Computed values

Calculations on NdHg(100)/BaZrO3(100) with r2SCAN+rVV10 yield a shortest distance across of 2.58 Å and an interface dipole of 1.27 eV.